DFT results

DFT-HSE06 gives La4 O7 Rh1 (C2/m) a magnitude of the largest Rh magnetic moment within atomic spheres of 0.64 μB.

DFT-r2SCAN predicts that Ba2 Zn3 (Immm) has a reflectance dip wavelength of 440 nm and a reflectance R(λ_dip) of 42 %.

HSE06 + spin-orbit coupling gives electrons in La3AgSiS7 (P63) a S (300 K, doping 1e+18 cm⁻³) of -552 uV/K, a S (300 K, doping 1e+19 cm⁻³) of -355 uV/K and a S (300 K, doping 1e+20 cm⁻³) of -164 uV/K.

r2SCAN+U gives Ag2 Bi1 Ni2 O12 V3 (I4_1/acd) (temperature: 300) a four-phonon contribution to the total scattering rate of heat-carrying phonons at 300 K (BTE, r2SCAN+U) of 19.0 % and a Λ50 (r2SCAN+U phonon BTE, 300 K) of 1.1 nm.

DFT-r2SCAN gives 4H-Ge (P63/mmc) (at 600 K) a median heat-carrier MFP of 98 nm, a κ-weighted median phonon speed of 2.8 km s⁻¹ and a median phonon scattering time for heat-carrying modes of 38 ps.

MACE-MPA-0 (machine-learned potential) predicts that Cd2 Ge1 O4 (I-42d) has a ΔHf of -1.50 eV per atom.

DFT-r2SCAN predicts that YInN2 (R3m) (remark: the magnetic order is undecided) has a total magnetic moment per atom of 0.01 μB per atom.

DFT-r2SCAN gives TiNbCAs (P63mc) an As 4s-band center vs. EF (occupied states) of -11.46 eV, an As 4p orbital occupancy per atom of 3.6 and an As 4p-band center vs. EF (occupied states) of -3.56 eV.

r2SCAN+rVV10 predicts that Fm-3m PrN(100) on Fm-3m GeTe(100) has a work of separation per unit area of 0.92 J m⁻², a shortest interatomic distance across the interface of 1.86 Å and an interfacial dipole energy of -1.43 eV.

DFT-HSE06 predicts that a substitutional Se dopant (SeSi) in Si-I (remark: shallow levels aren't counted) has a highest stable charge state q_max of 2 e and a lowest stable charge state of 0 e.

DFT-r2SCAN gives Ba1 Mg1 Pt2 Sn1 (I-4m2) an average Bader volume of Ba of 25.3 Å³, an average Bader volume of Mg of 6.6 Å³, an average Bader volume of Pt of 31.0 Å³ and an average Bader volume of Sn of 23.0 Å³.

DFT-r2SCAN gives La1 Sr2 Zn9 (R-3m) an imaginary part of the interband dielectric function at 0.5 eV of 85, an imaginary part of the interband dielectric function at 0.75 eV of 71, an imaginary part of the interband dielectric function at 1 eV of 51, an imaginary part of the interband dielectric function at 1.25 eV of 40, an imaginary part of the interband dielectric function at 1.5 eV of 31 and an imaginary part of the interband dielectric function at 2 eV of 14.